DFT results

Compound & Space group & Functional & Result \\
\hline
AgMn(IO3)4 & #2 & r²SCAN+rVV10 & ⟨q_Bader⟩(Ag) 0.77 e; ⟨q_Bader⟩(Mn) 1.89 e; ⟨q_Bader⟩(I) 2.70 e; ⟨q_Bader⟩(O) -1.12 e \\
In3Se & Imm2 & r²SCAN+rVV10 & ⟨q_Bader⟩(In) 0.30 e; ⟨q_Bader⟩(Se) -0.91 e \\
K2W(O2)4 & R-3c & r²SCAN & ⟨q_Bader⟩(K) 0.90 e; ⟨q_Bader⟩(W) 3.05 e; ⟨q_Bader⟩(O) -0.61 e \\
RbScIn2Br6 & #148 & r²SCAN+rVV10 & ⟨q_Bader⟩(Rb) 0.85 e; ⟨q_Bader⟩(Sc) 1.92 e; ⟨q_Bader⟩(In) 0.73 e; ⟨q_Bader⟩(Br) -0.71 e \\
RbFeSeS & #12 & r²SCAN+rVV10 & ⟨q_Bader⟩(Rb) 0.84 e; ⟨q_Bader⟩(Fe) 1.01 e; ⟨q_Bader⟩(Se) -0.85 e; ⟨q_Bader⟩(S) -0.99 e \\
TiGaAl & #141 & r²SCAN & ⟨q_Bader⟩(Ti) 1.02 e; ⟨q_Bader⟩(Ga) -0.79 e; ⟨q_Bader⟩(Al) -0.22 e \\
NaLiSe & Pnma & r²SCAN & ⟨q_Bader⟩(Na) 0.84 e; ⟨q_Bader⟩(Li) 0.87 e; ⟨q_Bader⟩(Se) -1.71 e \\
Hf12TiAl3 & #123 & r²SCAN & ⟨q_Bader⟩(Hf) 0.19 e; ⟨q_Bader⟩(Ti) 0.63 e; ⟨q_Bader⟩(Al) -0.96 e \\
La3GaP & #12 & r²SCAN+rVV10 & ⟨q_Bader⟩(La) 1.12 e; ⟨q_Bader⟩(Ga) -1.51 e; ⟨q_Bader⟩(P) -1.85 e \\
TaFeGa & #74 & r²SCAN & ⟨q_Bader⟩(Ta) 0.73 e; ⟨q_Bader⟩(Fe) -0.33 e; ⟨q_Bader⟩(Ga) -0.40 e \\
La2ZnIrO6 & #14 & r²SCAN & ⟨q_Bader⟩(La) 2.16 e; ⟨q_Bader⟩(Zn) 1.38 e; ⟨q_Bader⟩(Ir) 1.68 e; ⟨q_Bader⟩(O) -1.23 e \\
Rb2Be2Si6O15 & #36 & r²SCAN & ⟨q_Bader⟩(Rb) 0.89 e; ⟨q_Bader⟩(Be) 1.77 e; ⟨q_Bader⟩(Si) 3.35 e; ⟨q_Bader⟩(O) -1.69 e \\
La2TaMoN5 & #4 & r²SCAN & ⟨q_Bader⟩(La) 1.91 e; ⟨q_Bader⟩(Ta) 2.34 e; ⟨q_Bader⟩(Mo) 1.81 e; ⟨q_Bader⟩(N) -1.59 e \\
K2LiAsO4 & #12 & r²SCAN & ⟨q_Bader⟩(K) 0.86 e; ⟨q_Bader⟩(Li) 0.90 e; ⟨q_Bader⟩(As) 2.77 e; ⟨q_Bader⟩(O) -1.34 e \\
BT4 & #59 & r²SCAN & ⟨q_Bader⟩(Ba) 1.67 e; ⟨q_Bader⟩(Ti) 2.33 e; ⟨q_Bader⟩(O) -1.22 e \\
AgPS2 & #148 & r²SCAN & ⟨q_Bader⟩(Ag) 0.48 e; ⟨q_Bader⟩(P) 0.83 e; ⟨q_Bader⟩(S) -0.66 e \\
LaAuSb2 & P4/nmm & r²SCAN+rVV10 & ⟨q_Bader⟩(La) 1.52 e; ⟨q_Bader⟩(Au) -0.57 e; ⟨q_Bader⟩(Sb) -0.47 e \\
Ba2Cd2O2TeS & P3m1 & r²SCAN+rVV10 & ⟨q_Bader⟩(Ba) 1.51 e; ⟨q_Bader⟩(Cd) 0.82 e; ⟨q_Bader⟩(O) -1.36 e; ⟨q_Bader⟩(Te) -0.85 e; ⟨q_Bader⟩(S) -1.11 e \\
rhombohedral europium oxide fluoride & - & r²SCAN & ⟨q_Bader⟩(Eu) 2.14 e; ⟨q_Bader⟩(O) -1.32 e; ⟨q_Bader⟩(F) -0.82 e \\
ordered Na0.5Li0.5SnBr3 & #146 & r²SCAN+rVV10 & ⟨q_Bader⟩(Na) 0.87 e; ⟨q_Bader⟩(Li) 0.91 e; ⟨q_Bader⟩(Sn) 1.20 e; ⟨q_Bader⟩(Br) -0.70 e \\
SrBiF5 & #57 & r²SCAN & ⟨q_Bader⟩(Sr) 1.74 e; ⟨q_Bader⟩(Bi) 2.22 e; ⟨q_Bader⟩(F) -0.79 e \\
YbNiSi2 & #63 & r²SCAN & ⟨q_Bader⟩(Yb) 1.45 e; ⟨q_Bader⟩(Ni) -0.97 e; ⟨q_Bader⟩(Si) -0.24 e \\
MgGa3 & #139 & r²SCAN & ⟨q_Bader⟩(Mg) 1.57 e; ⟨q_Bader⟩(Ga) -0.52 e \\
CsLiPbCl4 & P21/m & r²SCAN+rVV10 & ⟨q_Bader⟩(Cs) 0.88 e; ⟨q_Bader⟩(Li) 0.89 e; ⟨q_Bader⟩(Pb) 1.34 e; ⟨q_Bader⟩(Cl) -0.78 e \\
Ba6Te3SeS2 & #12 & r²SCAN+rVV10 & ⟨q_Bader⟩(Ba) 1.43 e; ⟨q_Bader⟩(Te) -1.39 e; ⟨q_Bader⟩(Se) -1.44 e; ⟨q_Bader⟩(S) -1.48 e \\
Na2Sr7Al6F34 & C2/m & r²SCAN & ⟨q_Bader⟩(Na) 0.90 e; ⟨q_Bader⟩(Sr) 1.76 e; ⟨q_Bader⟩(Al) 2.64 e; ⟨q_Bader⟩(F) -0.88 e \\
C8H8N6O3 & #2 & r²SCAN+rVV10 & ⟨q_Bader⟩(C) 0.69 e; ⟨q_Bader⟩(H) 0.24 e; ⟨q_Bader⟩(O) -0.59 e; ⟨q_Bader⟩(N) -0.95 e \\
TiNi12Zn3 & #123 & r²SCAN & ⟨q_Bader⟩(Ti) 1.45 e; ⟨q_Bader⟩(Ni) -0.20 e; ⟨q_Bader⟩(Zn) 0.31 e \\
copper divanadate & #2 & r²SCAN & ⟨q_Bader⟩(Cu) 1.30 e; ⟨q_Bader⟩(V) 2.28 e; ⟨q_Bader⟩(O) -1.02 e \\
Ba5Si2N6 & #19 & r²SCAN & ⟨q_Bader⟩(Ba) 1.36 e; ⟨q_Bader⟩(Si) 3.05 e; ⟨q_Bader⟩(N) -2.15 e \\
Rb2Y2PaTe6 & #12 & r²SCAN+rVV10 & ⟨q_Bader⟩(Rb) 0.80 e; ⟨q_Bader⟩(Y) 1.87 e; ⟨q_Bader⟩(Pa) 1.93 e; ⟨q_Bader⟩(Te) -1.21 e \\
NbNi7As2 & #139 & r²SCAN & ⟨q_Bader⟩(Nb) 1.27 e; ⟨q_Bader⟩(Ni) -0.10 e; ⟨q_Bader⟩(As) -0.29 e \\